DFT results

Crystal  Space group  Functional  Remark  Result
tetragonal Mn2Si  No. 139  OFR2  -  magnetic moment 0.00 μB/formula unit
tetragonal FePdPt2Ni4  No. 115  N12  another spin order may be lower  total spin moment 6.34 μB per formula unit
Sb4Te3  R-3m  r2SCAN+D4  -  total magnetic moment per formula unit 0.00 μB
TeSe  P1  optB86b-vdW  -  net magnetic moment 0.00 μB per formula unit